Calculated properties

Task: estimate the r2SCAN+rVV10 result for Cs12Ag5CuSnTa5Te20Se4 [F222].
Answer: unit cell volume (Z = 4) 7496 Å³